ScTiGe in P4/nmm, tetragonal by r²SCAN -> energy above the ground-state hull 0.0 meV atom⁻¹, atomisation energy per atom 5.00 eV/atom, DOS(EF) 0.63 per eV per atom, Sommerfeld constant without mass enhancement 4.44 mJ/(mol K²), ρ_calc 4.93 g/cm³
BeRu₃Ti₄ in Im3̄m, cubic by PET-OMAD-S (machine-learned potential) -> isotropically averaged linear thermal expansion coefficient (TEC) at 300 K 8.488 ppm/°C, Grüneisen coefficient at a temperature of 300 K 1.725, constant-pressure heat capacity (Cp) at 300 K 181.52 J/(mol K), entropy at 298.15 K 207.52 J/(mol K)
Rh₂Ni₄In₂BC in I4/mmm, tetragonal by PBEsol+DMFT -> Sommerfeld constant 20.23 mJ/(mol K²)
EuPtSi in P2₁3, cubic by r²SCAN -> constant-volume heat capacity at 50 K 32.1 J/(mol K), constant-volume heat capacity at 100 K 49.8 J/(mol K), constant-volume heat capacity at 200 K 63.9 J/(mol K), constant-volume heat capacity at 298 K 69.3 J/(mol K), constant-volume heat capacity at 600 K 73.2 J/(mol K), constant-volume heat capacity at 1000 K 74.4 J/(mol K)
DyNiGe3 in Cmmm by ab initio molecular dynamics (r²SCAN, at a learned potential's melting point) -> latent heat of fusion (AIMD) 146.0 kJ/mol, solid-to-liquid volumetric change at the melting point 7.3 %, volume of the solid at the calculated melting point from ab initio molecular dynamics 18.67 Å³ per atom, mass density of the liquid phase from first-principles molecular dynamics at the computed melting point 7.28 g/cm³, liquid-phase diffusion constant ⟨D⟩ averaged over all atoms at the computed melting point, from DFT-MD 1.3 10⁻⁵ cm²/s, DFT-MD melt DOS(EF) at the computed melting point 0.47 per eV and atom
SrPt₂O₆ in P3̄1m, trigonal by r²SCAN -> constant-volume heat capacity at 50 K 35.1 J/(mol K), constant-volume heat capacity at 100 K 75.6 J/(mol K), constant-volume heat capacity at 200 K 135.0 J/(mol K), constant-volume heat capacity at 298 K 171.0 J/(mol K), constant-volume heat capacity at 600 K 207.9 J/(mol K), constant-volume heat capacity at 1000 K 217.8 J/(mol K)
VPd₅Zn₄ in P4/mmm, tetragonal by r²SCAN -> energy above the ground-state hull 8 meV atom⁻¹, atomisation energy per atom 3.63 eV/atom, DOS(EF) 0.31 per eV per atom, Sommerfeld constant without mass enhancement 7.3 mJ/(mol K²), ρ_calc 9.97 g/cm³
BiAlO₃ in R3̄, rhombohedral by r²SCAN+rVV10 -> S_vib(50 K) 9.5 J/(mol K), S_vib(100 K) 26.5 J/(mol K), S_vib(200 K) 61.5 J/(mol K), S_vib(298 K) 93.5 J/(mol K), S_vib(600 K) 166.0 J/(mol K), S_vib(1000 K) 226.0 J/(mol K)
KGdTe₂ in R3̄m, rhombohedral by r²SCAN+rVV10 -> S_vib(50 K) 31.2 J/(mol K), S_vib(100 K) 79.6 J/(mol K), S_vib(200 K) 142.4 J/(mol K), S_vib(298 K) 180.8 J/(mol K), S_vib(600 K) 250.0 J/(mol K), S_vib(1000 K) 300.8 J/(mol K)
Mn₂CoIn in Imm2, orthorhombic by r²SCAN -> energy above the ground-state hull 124 meV atom⁻¹, atomisation energy per atom 3.44 eV/atom, DOS(EF) 0.35 per eV per atom, Sommerfeld constant without mass enhancement 3.32 mJ/(mol K²), ρ_calc 7.78 g/cm³
Pt₂AuAl in P4/mmm, tetragonal by r²SCAN -> energy above the ground-state hull 22 meV atom⁻¹, atomisation energy per atom 5.25 eV/atom, DOS(EF) 0.24 per eV per atom, Sommerfeld constant without mass enhancement 2.24 mJ/(mol K²), ρ_calc 16.66 g/cm³, SOC-corrected formation energy -0.625 eV/atom
Ti₂TaN₃ in I4/mmm, tetragonal by r²SCAN -> lowest Γ-point phonon frequency excluding acoustic modes (imaginary reported as negative) 110.0 cm^-1, isotropically averaged linear thermal expansion coefficient (TEC) at 300 K 7.587 ppm/°C, Grüneisen coefficient at a temperature of 300 K 2.185, constant-pressure heat capacity (Cp) at 300 K 118.56 J/(mol K), entropy at 298.15 K 121.86 J/(mol K)
Fe3TiSn2(PO4)6 in R3 by r²SCAN+U -> S_vib(50 K) 65 J/(mol K), S_vib(100 K) 191 J/(mol K), S_vib(200 K) 443 J/(mol K), S_vib(298 K) 659 J/(mol K), S_vib(600 K) 1145 J/(mol K), S_vib(1000 K) 1566 J/(mol K)
MgPt(BO3)2 in R-3 by r²SCAN -> S_vib(50 K) 4 J/(mol K), S_vib(100 K) 21 J/(mol K), S_vib(200 K) 71 J/(mol K), S_vib(298 K) 122 J/(mol K), S_vib(600 K) 248 J/(mol K), S_vib(1000 K) 362 J/(mol K)
AuV₂S₄ in Imm2, orthorhombic by r²SCAN -> S_vib(50 K) 18.9 J/(mol K), S_vib(100 K) 51.8 J/(mol K), S_vib(200 K) 121.1 J/(mol K), S_vib(298 K) 176.4 J/(mol K), S_vib(600 K) 288.4 J/(mol K), S_vib(1000 K) 375.9 J/(mol K)
Rb2AgI in P4/mmm, element: Ag by r²SCAN+rVV10, harmonic, at constant volume -> CV(298 K) from r2SCAN harmonic phonons 99.2 J/(mol K)